First-principles data

DFT-r2SCAN run on cesium neodymium tetraphosphate (CsNdP4O12) (No. 4) finished: ν of the strongest IR band = 936 1/cm, integrated molar absorption coefficient of the strongest IR band = 1596 km/mol, total infrared absorption intensity = 12737 km/mol, highest LO frequency of the IR-active modes = 1350 1/cm
DFT-r2SCAN run on PbBeSiO4 (Cm) finished: cell volume per atom = 12.7 Å^3/atom
r2SCAN with HSE06 band edges run on LaAgOTe (No. 129), H_i, at the defect's most favorable μ limit (remark: further charges may be stable) finished: formation energy for E_F in the middle of the band gap = 1.93 eV
DFT-HSE06 run on amorphous Ge21Se60S19 (remark: a learned potential made the glass) finished: computed band gap excluding tail states = 2.575 eV
DFT-r2SCAN run on Y2Mg2Cu3 (C2/m) finished: occupation n_4d per Y atom = 2.4, occupied Y 4d band center relative to the Fermi level = -1.64 eV, occupation n_3d per Cu atom = 9.8, occupied Cu 3d band center relative to the Fermi level = -3.24 eV
DFT-r2SCAN run on Sc4As3 (No. 220) finished: mean Sc Bader volume = 12.0 Å3, mean As Bader volume = 29.7 Å3
DFT-r2SCAN run on RaSr3F8 (Pm-3m) finished: modulus of rigidity = 30.8 GPa, tensile modulus = 80.2 GPa, transverse contraction ratio = 0.30, crystallographic density D_x = 5.06 g cm⁻³, bulk modulus = 68.0 GPa, universal elastic anisotropy index = 0.02
DFT-r2SCAN run on Ba2AgGe2Si (No. 69) finished: unscreened plasma frequency = 0.95 eV, √⟨v_F²⟩ = 2.52 ×10⁵ m/s, resistivity–mean free path product (ρλ) = 157 ×10⁻¹⁶ Ω m², plasma frequency along the direction where it is lowest = 0.79 eV, largest intraband plasma frequency = 1.17 eV, product of bulk resistivity and mean free path (ρ_0λ) along the optimal axis = 110 ×10⁻¹⁶ Ω m²
DFT-r2SCAN run on MgNb2S4 (No. 58), at 600 kelvin finished: upper cut-off frequency enclosing 50% of the integrated spectral thermal conductivity κ(ω) = 97 1/cm, upper cut-off frequency enclosing 90% of the integrated spectral thermal conductivity κ(ω) = 164 1/cm
DFT-r2SCAN run on Na2Np2HfS6 (No. 12) finished: electron effective mass along [010] = 0.34 mₑ, electron mass parallel to the a-axis = 0.42 mₑ, out-of-plane (⊥ ab) electron effective mass m* = 1.4 mₑ
r2SCAN+rVV10 run on BaSn2O2(OH)2 (No. 11), (001) slab, Sn-terminated, with Sn and H beneath, from the bulk band edges finished: conduction band minimum below the vacuum level = 3.18 eV
DFT-r2SCAN run on Sc8Ni3 (No. 12) finished: first-neighbor distance r(Sc–Ni) = 2.50 Å
DFT-PBEsol run on Ir4Sn7Pb (P-43m) finished: polycrystalline shear modulus in the Voigt-Reuss-Hill approximation = 37.65 GPa, Young's modulus (Voigt–Reuss–Hill average) = 102.4 GPa, maximum zone-centre phonon frequency ω_max of the modelled cell = 180.9 1/cm, energy relative to the composition-weighted average of IrSn2 and IrPb2 in their Fm-3m forms = 6.385 meV per atom, Poisson's ratio (Voigt–Reuss–Hill average) = 0.360, v_L (polycrystal) = 3.864 km s⁻¹
DFT-r2SCAN run on titanite-type CaAlSiO4F finished: phonon cutoff frequency = 1034 1/cm, highest zone-centre LO frequency = 1034 1/cm, average phonon frequency = 461 1/cm, Debye characteristic temperature from the first moment of the phonon spectrum = 885 K, maximum phonon gap = 194 1/cm, ZPVE = 85.8 meV per atom
DFT-r2SCAN run on La4Co2In5 (No. 10) finished: occupation n_5s per In atom = 1.2, occupied In 5s band center relative to the Fermi level = -5.29 eV, occupation n_5p per In atom = 2.0, occupied In 5p band center relative to the Fermi level = -1.96 eV
r2SCAN+SOC run on CaPdF6 (No. 148), negative charge carriers (e⁻) (remark: The electrons are so heavy that they may hop rather than move in bands, which the calculation assumes) finished: maximum power factor divided by relaxation time at 300 K = 18 ×10¹⁰ W/(m K² s), maximum power factor divided by relaxation time at 600 K = 16 ×10¹⁰ W/(m K² s), maximum power factor divided by relaxation time at 900 K = 12 ×10¹⁰ W/(m K² s)
DFT-r2SCAN run on LuWO4 (No. 13), +1.6% (010) biaxial strain finished: N(E) within ~0.4 eV of E_F = 0.418 states/eV per atom, elastic strain energy = 5.449 meV per atom, mean in-plane stress σ_∥ (positive = tensile) = 4.573 GPa
DFT-r2SCAN run on half-Heusler TiPdSn (No. 216), at 600 kelvin finished: third-order force as a percentage of the second-order force for classical thermal displacements = 22, four-phonon share of heat-carrying phonon scattering in per cent = 9, percentage contribution of tunneling to thermal conductivity = 1
r2SCAN with HSE06's shift run on amorphous Ta57Zr43 oxide (remark: a learned potential made the glass) finished: computed optical gap E_opt from Tauc extrapolation = 4.732 eV, real part of the refractive index at 633 nm = 2.164
DFT-r2SCAN run on Ba2RuO5 (No. 123) finished: magnetic transition temperature from mean-field theory (MFT) = 179 K, magnon bandwidth = 55 meV
PET-OMAD-S (machine-learned potential) run on SrAl2H2 (P-3m1) finished: polycrystalline shear modulus in the Voigt-Reuss-Hill approximation = 34.72 GPa, Young's modulus (Voigt–Reuss–Hill average) = 81.73 GPa, elastic stiffness constant C11 = 113.2 GPa, elastic stiffness constant C12 = 34.29 GPa, elastic stiffness constant C13 = 20.12 GPa, elastic stiffness constant C33 = 45.83 GPa
the study of doping limits (r2SCAN, against HSE06's band edges) run on Zr2N2Se (No. 194) finished: CBM energy minus n-type Fermi-level pinning energy = -1.42 eV, p-type Fermi-level pinning energy above the valence-band maximum = -0.05 eV
DFT-r2SCAN run on Fe4Pt4Ni (No. 139), (100) slab, 4.0 Å thick finished: γ_surf = 2.33 J/m2
DFT-r2SCAN run on LaZrNi2 (No. 123) finished: occupation n_3d per Ni atom = 8.8, occupied Ni 3d band center relative to the Fermi level = -1.97 eV